Li2PbNAs (P4/mmm) was studied in rSCAN, where its volume of the unit cell (5 atoms) equals 79.98 Å³.
Al3BAs4 (R3m) was studied in r2SCAN meta-GGA, where its cell volume V (hexagonal axes, 24 atoms) equals 496.3 Å³.
Within r2SCAN+rVV10, ZnNb7S16 (P2/c) is found to have a unit cell volume (48 atoms) of 950.9 Å³.
Within DFT-LDA, HfSnS4 (I-4) (remark: doubtful: it relaxed to a cell whose proportions differ from the given one's by over 8%) is found to have a unit-cell volume of 303.9 Å³ and a number of atoms in the cell of 12.
Within PET-OMat-S (machine-learned potential), KScIn2Br6 (R3) is found to have a unit cell volume (hexagonal axes, Z = 3) of 1135 Å³.
Ga3AlN2P2 (Cm) was studied in AM05, where its unit cell volume equals 246.1 Å³, its number of formula units Z equals 2 and its volume per atom equals 15.38 Å³.
Within GGA-PBE, MnSbS2Cl (Pnma) is found to have a unit cell volume (20 atoms) of 452.8 Å³.
Within r2SCAN meta-GGA, CaCuPtSi2 (I-4m2) is found to have a volume of the unit cell (10 atoms) of 167.3 Å³.
cubic barium titanate (Pm-3m) was studied in r2SCAN meta-GGA, where its cell volume equals 63.88 Å³, its number of formula units Z equals 1 and its volume per atom equals 12.78 Å³.
Ta3NbO6F6 (Pm) was studied in r2SCAN meta-GGA, where its unit cell volume (16 atoms) equals 249.8 Å³.
Within MACE-MPA-0 (machine-learned potential), HfSnO4 (P4/mmm) is found to have a volume of the unit cell (Z = 1) of 66.18 Å³.
Within r2SCAN meta-GGA, HfRhNiZn (I-4m2) is found to have a conventional cell volume (Z = 2) of 115.3 Å³.
AsSb (Cmc21) was studied in DFT-LDA, where its cell volume equals 201.2 Å³ and its number of formula units Z equals 4.
Within TM, NbPt7 (Fm-3m) is found to have a unit cell volume of 488.8 Å³ and a number of atoms in the cell of 32.
Sc2ZnCoGa4 (Amm2) was studied in r2SCAN meta-GGA, where its unit cell volume equals 254.3 Å³ and its number of atoms in the cell equals 16.
Pb2H3I (P-3m1) was studied in GGA-PBEsol, where its unit cell volume (Z = 1) equals 110.6 Å³ and its volume per atom equals 18.43 Å³.
Within GGA-PBEsol, Zr4NbGe2Si (I4/mcm) is found to have a cell volume (Z = 4) of 591.7 Å³.
Ta2Ni4AlGe5 (I4/mmm) was studied in GGA-PBEsol, where its volume of the unit cell (24 atoms) equals 325.9 Å³ and its volume per atom equals 13.58 Å³.
Within r2SCAN meta-GGA, SrAu5Al2As (Pmmn) is found to have a conventional cell volume (Z = 8) of 1410 Å³.
Within r2SCAN+U, Li8Mn3GeO9 (Cm) is found to have a volume of the unit cell (42 atoms) of 451.1 Å³.
Within HSE06 hybrid DFT, BaCaMg4Sb4 (Cmme) is found to have a unit cell volume of 1176 Å³, a number of formula units Z of 4 and a volume per atom of 29.39 Å³.
La3Ir (Pnma) was studied in r2SCAN meta-GGA, where its cell volume equals 509.1 Å³, its number of formula units Z equals 4 and its volume per atom equals 31.82 Å³.
Ge2S3 (R-3) was studied in r2SCAN+rVV10, where its volume of the unit cell (hexagonal axes, 30 atoms) equals 637.4 Å³.
Within r2SCAN meta-GGA, CuTa2O6 (P42/mnm) is found to have a unit-cell volume of 205.9 Å³, a number of atoms in the cell of 18 and a volume per atom of 11.44 Å³.